When the (100) face of orthorhombic PbIn2S4 (Pnma, no. 62) (top layer Pb, then S) is calculated with DFT-r2SCAN, the E_surf is 0.4 J/m².